At the PET-OMat-S (machine-learned potential) level, HfZr2CrN4 (C2/m) shows a cell volume (16 atoms) of 180.1 Å³.
At the DFT (PBEsol) level, Zn3CdTe4 (P-43m) shows a cell volume of 233.9 Å³ and a number of formula units Z of 1.
According to DFT (PBEsol), Ta3NbW2C3 (P3m1) has a cell volume of 118.6 Å³, a number of atoms in the cell of 9 and a volume per atom of 13.17 Å³.
At the DFT (PBEsol) level, L12 ScPd3 (Pm-3m) shows a cell volume (4 atoms) of 61.30 Å³.
At the PBE+D3(BJ) level, HfTiCl8 (P2) shows a cell volume of 263.9 Å³ and a number of formula units Z of 1.
According to DFT (PBEsol), Cs3AsO2S2 (Imm2) has a cell volume (16 atoms) of 499.7 Å³.
At the AM05 level, rock-salt NaH shows a cell volume of 113.5 Å³ and a number of formula units Z of 4.
According to DFT (r2SCAN), Rb3Sc2AlF12 (P3_1) has a cell volume of 915.3 Å³ and a number of formula units Z of 3.
At the DFT (r2SCAN) level, Zr5FeSn3 (P6_3/mcm) shows a cell volume of 382.0 Å³, a number of atoms in the cell of 18 and a volume per atom of 21.22 Å³.
According to DFT (r2SCAN), InGaAl2Sb4 (I-42m) has a cell volume of 490.4 Å³, a number of atoms in the cell of 16 and a volume per atom of 30.65 Å³.
According to PET-OMAD-S (machine-learned potential), Ti15In6BiAs2 (Fmmm) has a cell volume of 1665 Å³ and a number of formula units Z of 4.
According to r2SCANh, HfTi8Si15O48 (P1) has a cell volume of 846.7 Å³, a number of formula units Z of 1 and a volume per atom of 11.76 Å³.
According to DFT (r2SCAN), CoIr6Al (Fm-3m) has a cell volume of 440.6 Å³ and a number of formula units Z of 4.
According to MEAM (force field), Cr3FeCo4 (Fmm2) has a cell volume of 363.8 Å³ and a number of formula units Z of 4.
At the DFT (r2SCAN) level, BaScAl2O6 (R-3) shows a cell volume (hexagonal axes) of 426.1 Å³ and a number of formula units Z of 3.
At the DFT (PBEsol) level, ZrIrZn (Cmcm) shows a cell volume of 200.2 Å³ and a number of atoms in the cell of 12.